r2SCAN+rVV10 predicts that B2 RuSi has a volume of the unit cell (Z = 1) of 24.60 Å³.
r2SCAN+rVV10 gives MgSnTe₂ in P6₃mc, No. 186 a volume of the unit cell (8 atoms) of 234.3 Å³.
optPBE-vdW predicts that YNbO4 in I41/amd has a volume of the unit cell of 357.4 Å³ and a number of atoms in the cell of 24.
r²SCAN predicts that Ca4AuZr3V8O32 in Cm has a volume of the unit cell of 1228 Å³ and a number of formula units Z of 2.
PET-OMAD-S (machine-learned potential) predicts that Ba4AsI5 in Immm has a volume of the unit cell (Z = 2) of 899.1 Å³.
r2SCAN+rVV10 gives PtZnGa in Pnma a volume of the unit cell (Z = 4) of 180.1 Å³.
SCAN predicts that NaZnP in P-6m2, No. 187 has a volume of the unit cell (Z = 1) of 61.29 Å³.
PET-OMat-S (machine-learned potential) gives cubic perovskite KZnF₃ a volume of the unit cell (5 atoms) of 70.47 Å³.
r2SCAN+U gives Na₂Cu₂Si₄O₁₁·2H₂O in P-1, No. 2 a volume of the unit cell of 270.2 Å³ and a number of atoms in the cell of 25.
PET-OMat-S (machine-learned potential) gives ZrW₅N₆ in C2/m, No. 12 a volume of the unit cell (24 atoms) of 267.3 Å³.
r²SCAN gives La4Ru2Pt in Cc a volume of the unit cell of 737.8 Å³ and a number of atoms in the cell of 28.
GGA-PBEsol gives Pb₃Sc₄O₉ in R3, No. 146 a volume of the unit cell (hexagonal axes) of 660.4 Å³ and a number of atoms in the cell of 48.
r²SCAN predicts that InSbO₄ in I4₁md, No. 109 has a volume of the unit cell (Z = 4) of 294.5 Å³ and a volume per atom of 12.27 Å³.
r²SCAN gives YNpH₄ in P4/mmm, No. 123 (remark: doubtful: the cells may be in different spin or electronic states, so their differences needn't come from the stated change) a volume of the unit cell of 71.59 Å³, a number of atoms in the cell of 6 and a volume per atom of 11.93 Å³.
GGA-PBEsol predicts that VMo₃N₄ in P-3m1, No. 164 has a volume of the unit cell of 75.90 Å³ and a number of atoms in the cell of 8.
GGA-PBEsol gives NaI in Fm-3m a volume of the unit cell (Z = 4) of 263.1 Å³.